DFT results

r2SCAN+rVV10 predicts that InSn2Te3 [Immm] has a convex hull distance ΔE_hull of 27 meV atom⁻¹, a cohesive energy Ec of 3.16 eV per atom, a DOS(EF) of 0.37 per eV per atom, an unenhanced Sommerfeld coefficient γ of 5.28 mJ/(mol K²), a crystal density of 6.57 g cm⁻³ and a spin-orbit-corrected formation energy per atom of -0.298 eV per atom.

PBEsol+DMFT predicts that ZrWCoSi2 [I-4m2] ((110)-plane biaxial strain: +3%, cell clamped out of plane) has a γ of 28.565 mJ/(mol K²).

PBEsol+DMFT predicts that VIr3Al2 [P4/mmm] has a γ of 7.056 mJ/(mol K²).

DFT-r2SCAN predicts that Fe4Ni3Si [Immm] has a convex hull distance ΔE_hull of 74 meV atom⁻¹, a cohesive energy Ec of 4.82 eV per atom, a DOS(EF) of 0.56 per eV per atom, an unenhanced Sommerfeld coefficient γ of 10.56 mJ/(mol K²) and a crystal density of 7.82 g cm⁻³.

DFT-r2SCAN predicts that Lu3Au3Sb4 [I-43d] has a molar heat capacity at constant volume at 50 K of 134 J/(mol K), a molar heat capacity at constant volume at 100 K of 207 J/(mol K), a molar heat capacity at constant volume at 200 K of 237 J/(mol K), a molar heat capacity at constant volume at 298 K of 244 J/(mol K), a molar heat capacity at constant volume at 600 K of 248 J/(mol K) and a molar heat capacity at constant volume at 1000 K of 249 J/(mol K).

DFT-r2SCAN gives Ag2Ru2O7 [C2/m] a molar heat capacity at constant volume at 50 K of 63 J/(mol K), a molar heat capacity at constant volume at 100 K of 118 J/(mol K), a molar heat capacity at constant volume at 200 K of 183 J/(mol K), a molar heat capacity at constant volume at 298 K of 217 J/(mol K), a molar heat capacity at constant volume at 600 K of 255 J/(mol K) and a molar heat capacity at constant volume at 1000 K of 267 J/(mol K).

PBEsol+DMFT gives L12 TiAl3 [Pm-3m] (-1.5% biaxial strain in the (001) plane) a γ of 5.812 mJ/(mol K²).

DFT-r2SCAN gives V6Si5 [Ibam] a convex hull distance ΔE_hull of 6 meV atom⁻¹, a cohesive energy Ec of 5.24 eV per atom, a DOS(EF) of 0.61 per eV per atom, an unenhanced Sommerfeld coefficient γ of 15.7 mJ/(mol K²) and a crystal density of 5.21 g cm⁻³. As measured, V6Si5 (Ti6Ge5 type, Immm) has a density of 5.09 g/cm³.